Simulation summary

According to DFT (r2SCAN), SrDy2O4 [No. 62] has a bulk modulus of 122 GPa.
At the DFT (r2SCAN) level, Cu3Sn2Sb [P63/mmc] shows a bulk modulus of 90 GPa.